DFT results

* α-V2O5 (Pmmn): GGA-PBEsol unit cell volume 176.9 Å³, number of atoms in the cell 14
* Zr6CN5 (Cmmm): MACE-MPA-0 (machine-learned potential) unit cell volume (24 atoms) 296.1 Å³
* Be3CoO4 (Amm2): GGA-PBE (remark: not the ground state) unit cell volume 136.4 Å³, number of formula units Z 2
* LaCo2Ge2 (I4/mmm): r²SCAN+SOC unit cell volume (10 atoms) 169.9 Å³, volume per atom 16.99 Å³
* Ti2AlO5 (Cmcm): r²SCAN+D3(BJ) unit cell volume 341.8 Å³, number of formula units Z 4
* cubic perovskite CsMgCl3: r²SCAN+rVV10 unit cell volume (Z = 1) 128.2 Å³
* Zr2Al3 (Cmcm): GGA-PBEsol unit cell volume (20 atoms) 366.2 Å³
* rhombohedral SbI3: optB86b-vdW unit cell volume (hexagonal axes, 24 atoms) 982.6 Å³
* CdCu2O3 (Pmmn): LDA unit cell volume 137.9 Å³, number of formula units Z 2, volume per atom 11.49 Å³
* CaYPdGa (Amm2): r²SCAN unit cell volume 189.6 Å³, number of atoms in the cell 8
* BaCaTi2O6 (Amm2): rigid-ion Morse (force field) (remark: doubtful: it relaxed to a cell whose proportions differ from the given one's by over 8%) unit cell volume (20 atoms) 242.3 Å³
* wurtzite ZnS (P63mc): r²SCAN+rVV10 unit cell volume (4 atoms) 77.52 Å³
* RbCeGa8 (Cmmm): r²SCAN unit cell volume 421.0 Å³, number of formula units Z 2
* Ti4AuSnC2 (P-6m2): r²SCAN unit cell volume (Z = 1) 114.9 Å³
* Zn2SnGeO6 (R3): GGA-PBEsol unit cell volume (hexagonal axes) 312.1 Å³, number of atoms in the cell 30
* Sn2GeTe2Se2 (C2/m): GGA-PBEsol unit cell volume (Z = 2) 382.1 Å³